Simulation summary

Within LDA+U+SOC, trigonal SrYZn2Ga2 (P-3m1, No. 164) is found to have a calculated energy band gap of 0.0 eV.
ThCr2Si2-type BaRh2As2 (I4/mmm, No. 139) was studied in r2SCAN, where its calculated energy band gap equals 0.0 eV.